Calculated properties

1. HfRh<sub>4</sub>Zn<sub>2</sub>Al in P4/mmm, tetragonal: PBEsol unit-cell volume 111.8 Å³, number of atoms in the cell 8